Computed values

| crystal | space group | system | theory | remark | result |
|---|---|---|---|---|---|
| Ca2Bi10O17 | P1, triclinic | point defect F_i | r2SCAN+rVV10, against HSE06's band edges | - | donor ionization energy 2.34 eV; acceptor ionisation energy (E_A − E_V) 1.14 eV; distance of the deepest charge transition level from the closer band edge 1.14 eV |
| Sr4Al6O12Te | I-43m, cubic | - | r2SCAN meta-GGA | - | E_f -3.28 eV per atom |
| YScPt6 | P4/mmm, tetragonal | - | r2SCAN meta-GGA | - | L* (CIELAB colour) 82; a* coordinate in CIELAB color space -4; CIE 1976 b* coordinate -4; chroma in the CIE L*a*b* colour space 5 |
| MnP-type PdSn | - | - | r2SCAN meta-GGA | - | absorptive part of the interband relative permittivity at 3 eV 12; absorptive part of the interband relative permittivity at 5 eV 7.7 |
| GdCoRu | Imma, orthorhombic | - | r2SCAN meta-GGA | - | magnetisation μ_0M 1.17 T; spin polarization of the density of states at the Fermi level 45 % |
| PaCuGeO | P4/nmm, tetragonal | - | r2SCAN meta-GGA | - | absolute value of the nuclear quadrupole coupling constant of germanium 14.4 MHz; position of the highest-frequency peak in the germanium NQR spectrum 2.39 MHz; electric field gradient V_zz at O 0.22 ×10²¹ V/m²; η_Q(O) 0.00; absolute value of the nuclear quadrupole coupling constant of oxygen 0.138 MHz; position of the highest-frequency peak in the oxygen NQR spectrum 0.041 MHz |
| Sb4TeSe2(10-11) surface | R-3m, rhombohedral | - | r2SCAN+D4 | - | specific surface energy 0.45 J/m2 |
| zinc(II) oxide (ZnO) | - | S_O–Li_Zn pair | HSE06 hybrid DFT | Li_Zn probably holds its hole too weakly here | pairing energy for Li_Zn[−1] + S_O[0] → (Li_Zn–S_O)[−1] (positive means attraction) 0.04 eV |